- In8GaBi6 [R-3]: r2SCAN+rVV10 mean Bader charge (In) 0.26 e, mean Bader charge (Ga) 0.15 e, mean Bader charge (Bi) -0.38 e
- La2Pd4Zn3Ge [P-4m2]: r2SCAN mean Bader charge (La) 1.62 e, mean Bader charge (Pd) -0.87 e, mean Bader charge (Zn) 0.14 e, mean Bader charge (Ge) -0.17 e
- tetragonal Mg2SeS [No. 115]: r2SCAN mean Bader charge (Mg) 1.66 e, mean Bader charge (Se) -1.65 e, mean Bader charge (S) -1.68 e
- cubic RbBaCoH6 [No. 216]: r2SCAN mean Bader charge (Rb) 0.78 e, mean Bader charge (Ba) 1.52 e, mean Bader charge (Co) 0.45 e, mean Bader charge (H) -0.46 e
- tetragonal Ir2AuB2 [No. 139]: r2SCAN mean Bader charge (Ir) -0.41 e, mean Bader charge (Au) -0.27 e, mean Bader charge (B) 0.54 e
- orthorhombic Ag2Cr3TaS8 [No. 17]: r2SCAN mean Bader charge (Ag) 0.48 e, mean Bader charge (Cr) 1.40 e, mean Bader charge (Ta) 2.16 e, mean Bader charge (S) -0.92 e
- cubic AcTl3 [No. 221]: r2SCAN mean Bader charge (Ac) 1.52 e, mean Bader charge (Tl) -0.51 e
- orthorhombic Sc6Ir5Cu [No. 71]: r2SCAN mean Bader charge (Sc) 1.61 e, mean Bader charge (Ir) -1.78 e, mean Bader charge (Cu) -0.76 e
- monoclinic Pd4AuIn [No. 12]: r2SCAN mean Bader charge (Pd) -0.15 e, mean Bader charge (Au) -0.27 e, mean Bader charge (In) 0.89 e
- tetragonal YCoIrB2 [No. 119]: r2SCAN mean Bader charge (Y) 1.80 e, mean Bader charge (Co) -0.05 e, mean Bader charge (Ir) -1.07 e, mean Bader charge (B) -0.34 e
- cubic ZrAg2Zn [No. 216]: r2SCAN mean Bader charge (Zr) 1.50 e, mean Bader charge (Ag) -0.59 e, mean Bader charge (Zn) -0.33 e
- orthorhombic Ag2NiScF7 [No. 44]: r2SCAN+U mean Bader charge (Ag) 0.81 e, mean Bader charge (Ni) 1.51 e, mean Bader charge (Sc) 2.25 e, mean Bader charge (F) -0.77 e
- MnRuP [Pnma]: r2SCAN mean Bader charge (Mn) 0.91 e, mean Bader charge (Ru) -0.31 e, mean Bader charge (P) -0.61 e
- tetragonal LiMgAlH6 [No. 102]: r2SCAN mean Bader charge (Li) 0.88 e, mean Bader charge (Mg) 1.68 e, mean Bader charge (Al) 2.38 e, mean Bader charge (H) -0.82 e
- VMoIr2 [P4/mmm]: r2SCAN mean Bader charge (V) 1.19 e, mean Bader charge (Mo) 0.78 e, mean Bader charge (Ir) -0.99 e
- cubic TiPdAuZn [No. 216]: r2SCAN mean Bader charge (Ti) 1.56 e, mean Bader charge (Pd) -0.81 e, mean Bader charge (Au) -1.13 e, mean Bader charge (Zn) 0.38 e
- hexagonal MgNi6P4 [No. 187]: r2SCAN mean Bader charge (Mg) 1.68 e, mean Bader charge (Ni) 0.15 e, mean Bader charge (P) -0.64 e
- monoclinic PbSeO4: r2SCAN mean Bader charge (Pb) 1.58 e, mean Bader charge (Se) 2.95 e, mean Bader charge (O) -1.13 e
- V5Ru2Ir [I4/mmm]: r2SCAN mean Bader charge (V) 0.89 e, mean Bader charge (Ru) -1.17 e, mean Bader charge (Ir) -2.11 e
- La3Pt2Al9 [Immm]: r2SCAN mean Bader charge (La) 1.32 e, mean Bader charge (Pt) -3.66 e, mean Bader charge (Al) 0.37 e
- monoclinic CoBi2 [No. 12]: r2SCAN+rVV10 mean Bader charge (Co) -0.14 e, mean Bader charge (Bi) 0.07 e
- monoclinic CsBiMgSe3 [No. 11]: r2SCAN+rVV10 mean Bader charge (Cs) 0.81 e, mean Bader charge (Bi) 1.15 e, mean Bader charge (Mg) 1.64 e, mean Bader charge (Se) -1.20 e
- C15H20N2O [Cc]: r2SCAN+rVV10 mean Bader charge (C) 0.12 e, mean Bader charge (H) 0.05 e, mean Bader charge (O) -1.26 e, mean Bader charge (N) -0.84 e
- monoclinic CoCl2·4H2O [No. 14]: r2SCAN+U+rVV10 mean Bader charge (Co) 1.43 e, mean Bader charge (O) -1.25 e, mean Bader charge (H) 0.63 e, mean Bader charge (Cl) -0.73 e